DFT results

Ga$_2$InCa$_8$ (space group C2/m) | DFT (r2SCAN) | C44 25.6 GPa | C55 9.8 GPa | C66 23.2 GPa | C15 -4.6 GPa | C25 -0.1 GPa | C35 -0.3 GPa